DFT results

* Ag2CoCr2S6 (C2/m), at 300 K: DFT (r2SCAN) (remark: metallic, and in good metals electrons carry most of the heat; the lattice part leaves out scattering by electrons, so may be too high) a-axis lattice thermal conductivity 6.5 W/m-K, lattice thermal conductivity along the b axis 6.1 W/m-K, lattice part of the thermal conductivity along c 8.8 W/m-K
* Ag<sub>2</sub>ScGaS<sub>4</sub> (I-4), at 300 K: DFT (r2SCAN) a-axis lattice thermal conductivity 0.67 W/m-K, lattice thermal conductivity along the b axis 0.67 W/m-K, lattice part of the thermal conductivity along c 0.57 W/m-K
* HgCd<sub>2</sub>Te<sub>3</sub> (Cc), at 300 K: r2SCAN+rVV10 lattice thermal conductivity 0.86 W/m-K, monoisotopic lattice thermal conductivity 0.86 W/m-K, κ<sub>L</sub> at 100 nm grain size 0.60 W/m-K, lattice thermal diffusivity (D<sub>lat</sub>) 0.73 mm²/s, volumetric heat capacity at constant volume 1.17 MJ/(m³ K), heat-capacity-weighted relative anharmonic linewidth (% of phonon frequency) 5.0
* PrZnSbO (P4/nmm), at 600 K: DFT (r2SCAN) a-axis lattice thermal conductivity 2.1 W/m-K, lattice thermal conductivity along the b axis 2.1 W/m-K, lattice part of the thermal conductivity along c 0.87 W/m-K
* Nd<sub>2</sub>TeS<sub>2</sub> (P-3m1), at 600 K: r2SCAN+rVV10 lattice thermal conductivity 1.9 W/m-K, monoisotopic lattice thermal conductivity 1.9 W/m-K, κ<sub>L</sub> at 100 nm grain size 1.5 W/m-K, lattice thermal diffusivity (D<sub>lat</sub>) 1.3 mm²/s, volumetric heat capacity at constant volume 1.42 MJ/(m³ K), heat-capacity-weighted relative anharmonic linewidth (% of phonon frequency) 3.2
* V<sub>3</sub>AsTe<sub>3</sub> (P6<sub>3</sub>/m), at 300 K: DFT (r2SCAN) lattice thermal conductivity 4.0 W/m-K, monoisotopic lattice thermal conductivity 4.1 W/m-K, κ<sub>L</sub> at 100 nm grain size 2.3 W/m-K, lattice thermal diffusivity (D<sub>lat</sub>) 2.5 mm²/s, volumetric heat capacity at constant volume 1.60 MJ/(m³ K), heat-capacity-weighted relative anharmonic linewidth (% of phonon frequency) 1.1
* AuInS<sub>2</sub> (P6<sub>3</sub>/mmc), at 600 K: DFT (r2SCAN) lattice thermal conductivity 3.7 W/m-K, monoisotopic lattice thermal conductivity 3.7 W/m-K, κ<sub>L</sub> at 100 nm grain size 2.6 W/m-K, lattice thermal diffusivity (D<sub>lat</sub>) 2.2 mm²/s, volumetric heat capacity at constant volume 1.70 MJ/(m³ K), heat-capacity-weighted relative anharmonic linewidth (% of phonon frequency) 3.9
* K<sub>2</sub>Ti(IO<sub>3</sub>)<sub>6</sub> (R-3), at 600 K: DFT (r2SCAN) lattice thermal conductivity 1.0 W/m-K, monoisotopic lattice thermal conductivity 1.0 W/m-K, κ<sub>L</sub> at 100 nm grain size 0.99 W/m-K, lattice thermal diffusivity (D<sub>lat</sub>) 0.42 mm²/s, volumetric heat capacity at constant volume 2.48 MJ/(m³ K), heat-capacity-weighted relative anharmonic linewidth (% of phonon frequency) 6.8
* V<sub>2</sub>SiO<sub>5</sub> (Fddd), at 300 K: r2SCAN+U lattice thermal conductivity 13 W/m-K, monoisotopic lattice thermal conductivity 13 W/m-K, κ<sub>L</sub> at 100 nm grain size 9.7 W/m-K, lattice thermal diffusivity (D<sub>lat</sub>) 5.2 mm²/s, volumetric heat capacity at constant volume 2.53 MJ/(m³ K), heat-capacity-weighted relative anharmonic linewidth (% of phonon frequency) 1.4
* ZrTaVO6 (P42nm), at 600 K: r2SCAN+U a-axis lattice thermal conductivity 3.9 W/m-K, lattice thermal conductivity along the b axis 3.9 W/m-K, lattice part of the thermal conductivity along c 3.5 W/m-K
* Sr<sub>5</sub>Ta<sub>4</sub>O<sub>15</sub> (P-3c1), at 600 K: DFT (r2SCAN) lattice thermal conductivity 1.9 W/m-K, monoisotopic lattice thermal conductivity 1.9 W/m-K, κ<sub>L</sub> at 100 nm grain size 1.8 W/m-K, lattice thermal diffusivity (D<sub>lat</sub>) 0.65 mm²/s, volumetric heat capacity at constant volume 2.90 MJ/(m³ K), heat-capacity-weighted relative anharmonic linewidth (% of phonon frequency) 5.8
* Ga2GeS (I-42d), at 300 K: DFT (r2SCAN) lattice thermal conductivity 9.3 W/m-K, monoisotopic lattice thermal conductivity 9.5 W/m-K, κ<sub>L</sub> at 100 nm grain size 4.6 W/m-K, lattice thermal diffusivity (D<sub>lat</sub>) 5.4 mm²/s, volumetric heat capacity at constant volume 1.73 MJ/(m³ K), heat-capacity-weighted relative anharmonic linewidth (% of phonon frequency) 1.6
* CoGa(BO<sub>3</sub>)<sub>2</sub> (R-3), at 300 K: r2SCAN+U a-axis lattice thermal conductivity 30 W/m-K, lattice thermal conductivity along the b axis 30 W/m-K, lattice part of the thermal conductivity along c 26 W/m-K
* MnZrO<sub>3</sub> (R3c), at 600 K: r2SCAN+U a-axis lattice thermal conductivity 3.5 W/m-K, lattice thermal conductivity along the b axis 3.5 W/m-K, lattice part of the thermal conductivity along c 3.8 W/m-K
* MgHgZn2S4 (I-42m), at 300 K: DFT (r2SCAN) a-axis lattice thermal conductivity 4.0 W/m-K, lattice thermal conductivity along the b axis 4.0 W/m-K, lattice part of the thermal conductivity along c 3.2 W/m-K
* AgAlS2 (Pna21), at 300 K: DFT (r2SCAN) a-axis lattice thermal conductivity 1.0 W/m-K, lattice thermal conductivity along the b axis 1.0 W/m-K, lattice part of the thermal conductivity along c 1.0 W/m-K
* Cu<sub>3</sub>NbTeSe<sub>3</sub> (R3m), at 300 K: DFT (r2SCAN) a-axis lattice thermal conductivity 4.6 W/m-K, lattice thermal conductivity along the b axis 4.6 W/m-K, lattice part of the thermal conductivity along c 5.0 W/m-K
* Na3VO3S (R3c), at 300 K: DFT (r2SCAN) a-axis lattice thermal conductivity 1.1 W/m-K, lattice thermal conductivity along the b axis 1.1 W/m-K, lattice part of the thermal conductivity along c 1.4 W/m-K
* Y2NiRuO6 (P21/c), T = 600 K: r2SCAN+U a-axis lattice thermal conductivity 3.0 W/m-K, lattice thermal conductivity along the b axis 3.6 W/m-K, lattice part of the thermal conductivity along c 3.3 W/m-K
* Mg<sub>2</sub>Ni<sub>3</sub>O<sub>8</sub> (C2/m), at 600 K: r2SCAN+U lattice thermal conductivity 11 W/m-K, monoisotopic lattice thermal conductivity 11 W/m-K, κ<sub>L</sub> at 100 nm grain size 8.0 W/m-K, lattice thermal diffusivity (D<sub>lat</sub>) 2.8 mm²/s, volumetric heat capacity at constant volume 3.88 MJ/(m³ K), heat-capacity-weighted relative anharmonic linewidth (% of phonon frequency) 1.8
* O'3-sodium nickel dioxide (C2/m), at 600 K: r2SCAN+U a-axis lattice thermal conductivity 5.8 W/m-K, lattice thermal conductivity along the b axis 14 W/m-K, lattice part of the thermal conductivity along c 3.9 W/m-K
* BaHfN<sub>2</sub> (P4/nmm), at 600 K: DFT (r2SCAN) a-axis lattice thermal conductivity 3.7 W/m-K, lattice thermal conductivity along the b axis 3.7 W/m-K, lattice part of the thermal conductivity along c 2.2 W/m-K
* half-Heusler NbIrSn, at 600 K: DFT (r2SCAN) lattice thermal conductivity 9.6 W/m-K, monoisotopic lattice thermal conductivity 9.7 W/m-K, κ<sub>L</sub> at 100 nm grain size 6.2 W/m-K, lattice thermal diffusivity (D<sub>lat</sub>) 4.7 mm²/s, volumetric heat capacity at constant volume 2.05 MJ/(m³ K), heat-capacity-weighted relative anharmonic linewidth (% of phonon frequency) 0.81
* Sr<sub>3</sub>Al<sub>4</sub>O<sub>9</sub> (P-1), at 600 K: DFT (r2SCAN) lattice thermal conductivity 1.9 W/m-K, monoisotopic lattice thermal conductivity 1.9 W/m-K, κ<sub>L</sub> at 100 nm grain size 1.6 W/m-K, lattice thermal diffusivity (D<sub>lat</sub>) 0.73 mm²/s, volumetric heat capacity at constant volume 2.61 MJ/(m³ K), heat-capacity-weighted relative anharmonic linewidth (% of phonon frequency) 4.1
* CuPtTeO<sub>6</sub> (C2/c), at 600 K: DFT (r2SCAN) a-axis lattice thermal conductivity 5.5 W/m-K, lattice thermal conductivity along the b axis 6.2 W/m-K, lattice part of the thermal conductivity along c 2.5 W/m-K
* Y4CoCr3O12 (P-1), at 300 K: r2SCAN+U lattice thermal conductivity 9.9 W/m-K, monoisotopic lattice thermal conductivity 9.9 W/m-K, κ<sub>L</sub> at 100 nm grain size 5.8 W/m-K, lattice thermal diffusivity (D<sub>lat</sub>) 3.4 mm²/s, volumetric heat capacity at constant volume 2.91 MJ/(m³ K), heat-capacity-weighted relative anharmonic linewidth (% of phonon frequency) 1.3
* YBiO4 (C2/c), at 300 K: DFT (r2SCAN) a-axis lattice thermal conductivity 4.9 W/m-K, lattice thermal conductivity along the b axis 3.2 W/m-K, lattice part of the thermal conductivity along c 4.5 W/m-K
* AgCd<sub>2</sub>AlO<sub>4</sub> (I-42m), at 300 K: DFT (r2SCAN) lattice thermal conductivity 1.2 W/m-K, monoisotopic lattice thermal conductivity 1.2 W/m-K, κ<sub>L</sub> at 100 nm grain size 1.1 W/m-K, lattice thermal diffusivity (D<sub>lat</sub>) 0.50 mm²/s, volumetric heat capacity at constant volume 2.31 MJ/(m³ K), heat-capacity-weighted relative anharmonic linewidth (% of phonon frequency) 7.8
* Sr4RhTaO8 (Cmmm), at 300 K: DFT (r2SCAN) a-axis lattice thermal conductivity 3.4 W/m-K, lattice thermal conductivity along the b axis 2.5 W/m-K, lattice part of the thermal conductivity along c 3.3 W/m-K
* ZnIn<sub>2</sub>Se<sub>2</sub>S<sub>2</sub> (C2), at 600 K: r2SCAN+rVV10 lattice thermal conductivity 2.8 W/m-K, monoisotopic lattice thermal conductivity 2.9 W/m-K, κ<sub>L</sub> at 100 nm grain size 1.9 W/m-K, lattice thermal diffusivity (D<sub>lat</sub>) 1.8 mm²/s, volumetric heat capacity at constant volume 1.61 MJ/(m³ K), heat-capacity-weighted relative anharmonic linewidth (% of phonon frequency) 3.0
* kappa-Zr<sub>9</sub>Mo<sub>4</sub>O<sub>3</sub>, at 300 K: DFT (r2SCAN) (remark: metallic, and in good metals electrons carry most of the heat; the lattice part leaves out scattering by electrons, so may be too high) lattice thermal conductivity 9.8 W/m-K, monoisotopic lattice thermal conductivity 10 W/m-K, κ<sub>L</sub> at 100 nm grain size 5.5 W/m-K, lattice thermal diffusivity (D<sub>lat</sub>) 4.5 mm²/s, volumetric heat capacity at constant volume 2.18 MJ/(m³ K), heat-capacity-weighted relative anharmonic linewidth (% of phonon frequency) 0.62
* BiMnO(PO<sub>4</sub>) (P-1), at 300 K: r2SCAN+U a-axis lattice thermal conductivity 3.0 W/m-K, lattice thermal conductivity along the b axis 2.5 W/m-K, lattice part of the thermal conductivity along c 3.0 W/m-K